Q: What unit cell volume has been measured for NbN (rock salt, Fm-3m, 8 atoms per cell)?
A: 86.35 Å³, or 10.79 Å³ per atom.

Q: What unit cell volume has been measured for PdSb2 (pyrite type, Pa-3, 12 atoms per cell)?
A: 268.6 Å³, or 22.38 Å³ per atom.